compound & space group & functional & result \\
\hline
orthorhombic BNTi$_2$ & Cmcm & r2SCAN & unit-cell volume 162.1 Å³; number of atoms in the cell 16 \\
Mo2ReW2S6Se4 & Cm & r²SCAN+D3(BJ) & cell volume 571.0 Å³; number of atoms in the cell 30 \\
orthorhombic ordered Si$_{0.5}$Ge$_{0.25}$Sn$_{0.25}$ & Ama2 & LDA & unit cell volume 369.8 Å³; number of atoms in the cell 16 \\
hexagonal AsAuCa & P$\bar{6}$m2 & mBEEF & unit cell volume (3 atoms) 68.44 Å³; volume per atom 22.81 Å³ \\
tetragonal Ga$_2$Ir$_2$Sc & I4/mmm & OFR2 & unit-cell volume (Z = 2) 167.2 Å³ \\
trigonal O$_6$SrTe$_2$ & P312 & r2SCAN & volume of the conventional unit cell 138.7 Å³; number of atoms in the cell 9 \\
rock-salt NaBr & Fm-3m & BEEF-vdW & cell volume V (Z = 4) 220.8 Å³ \\
Sc2AgCu & Cmcm & HSE06 & cell volume V (16 atoms) 301.9 Å³ \\
Ge2C & C222 & r2SCAN & cell volume (156 atoms) 2928 Å³; volume per atom 18.77 Å³ \\
tetragonal Cu$_2$IrMn & I4/mmm & r2SCAN & unit cell volume 102.8 Å³; number of formula units Z 2 \\
hexagonal Y$_2$Zn$_{17}$ & P6$_3$/mmc & r2SCAN & conventional cell volume 587.1 Å³; number of formula units Z 2; volume per atom 15.45 Å³ \\
ferruccite (BF$_4$Na) & Cmcm & PBEsol & unit cell volume (24 atoms) 289.0 Å³ \\